compound, space group, case, functional, remark, result, experimental value
Na6VO5Br, F-43m, -, r2SCAN meta-GGA, -, EFG V_zz (Na) 2.51 ×10²¹ V/m²; electric field gradient asymmetry η at the sodium nucleus 0.42; absolute value of the nuclear quadrupole coupling constant of sodium 6.31 MHz; highest ν_NQR(Na) 3.25 MHz; EFG V_zz (V) 0.00 ×10²¹ V/m²; EFG V_zz (Br) 0.00 ×10²¹ V/m², -
LaLi2KI6, R3, -, PBEsol+D3(BJ), doubtful: it includes the strain energy of another functional's geometry, formation energy -1.69 eV atom⁻¹, -
Sn2Pr2O7 pyrochlore, -, -, r2SCAN meta-GGA, -, ν of the strongest IR band 356 1/cm; integrated molar absorption coefficient of the strongest IR band 5060 km/mol; total infrared absorption intensity 8881 km/mol; highest LO frequency of the IR-active modes 659 1/cm, -
Pu2CsCl7, Cmmm, -, r2SCAN+rVV10, -, electron band mass 7.30 m₀, -
NbO2, P-1, -, r2SCAN meta-GGA, -, interband contribution to ε_2 at 0.5 eV 3.6; interband contribution to ε_2 at 0.75 eV 4.5; interband contribution to ε_2 at 1 eV 5.5; interband contribution to ε_2 at 1.25 eV 5.1; interband contribution to ε_2 at 1.5 eV 4.9; interband contribution to ε_2 at 2 eV 6.6, -
AlFe, P4/mmm, -, r2SCAN meta-GGA, -, σ_abs/V for a small spherical nanoparticle in water at λ = 400–700 nm 17 μm²/μm³; σ_abs/V for a small spherical nanoparticle in water at λ = 700–1350 nm 6.8 μm²/μm³, -
wurtzite GaN, -, interstitial Ga (Ga_i), HSE06 hybrid DFT, further charges may be stable, zero-phonon energy for hole capture at a centre of charge +2 2.02 eV; reorganisation energy λ for hole capture by a centre of charge +2 0.70 eV; mean phonon energy ħω for hole capture at q = +2 70 meV; Huang–Rhys factor (lower bound) for hole capture in the +2 charge state 9.9; classical hole capture barrier (q = +2) 0.63 eV; peak emission energy E_em for hole capture at charge +2 (if radiative) 1.32 eV, -
SnCdP2 chalcopyrite, -, +1% biaxial strain in the (100) plane, B3PW91, -, calculated lowest direct bandgap 1.440 eV, unstrained SnCdP2 (I-42d): band gap = 1.2 eV
Pnma Cr3C2(001) on Fm-3m NiSi2(110), -, -, r2SCAN+rVV10, -, interface separation energy 3.64 J/m^2; closest atomic contact across the interface 2.28 Å; Φ(film) − Φ(substrate) 0.0874 eV, -
MgPb2S2Se, P-3m1, -, HSE06 hybrid DFT, -, calculated max. energy gap near E_F 0.804 eV; calculated occupied-unoccupied gap 0.804 eV, -
Ga2CoGeO6, C2/c, -, r2SCAN+U, -, antiferromagnetic-to-paramagnetic transition temperature 9.8 K; mean-field transition temperature T_MF 22 K; Weiss temperature 16 K; width of the magnon spectrum 7.0 meV; maximum magnon velocity 0.54 km/s; minimum spin-wave velocity 0.32 km/s, -
aluminum arsenide (001) covered by dicobalt silicide, -, -, r2SCAN with HSE06 band edges, this method failed a lab check: a barrier's change between two contacts on one III–V crystal; this method failed a lab check: a barrier's change between two nitrides or other such compounds on Si or Ge, barrier height Φ_Bn 1.02 eV; barrier height Φ_Bp 0.97 eV, -
GaCa6N5, P6_3/mcm, interstitial Ga (Ga_i), r2SCAN with HSE06 band edges, further charges may be stable, (1+/3+) CTL above the VBM 0.74 eV; (1+/3+) CTL below the CBM 0.89 eV, -
In3PbK3Br8, R-3m, -, HSE06 hybrid DFT, -, calculated smallest direct gap 3.43 eV; calculated band gap with SOC 3.08 eV; calculated SOC-corrected minimum direct gap 3.18 eV, -
SnPdF6, P-31c, -, r2SCAN meta-GGA, -, F_vib(50 K) 51 meV/atom; F_vib(100 K) 48 meV/atom; F_vib(200 K) 35 meV/atom; F_vib(298 K) 13 meV/atom; F_vib(600 K) -94 meV/atom; F_vib(1000 K) -293 meV/atom, -
Sc2Pt2GaAl3, Cm, -, r2SCAN meta-GGA, -, second-order elastic constant C11 219 GPa; second-order elastic constant C12 80.3 GPa; second-order elastic constant C13 76.0 GPa; second-order elastic constant C22 222 GPa; second-order elastic constant C23 112 GPa; second-order elastic constant C33 163 GPa, -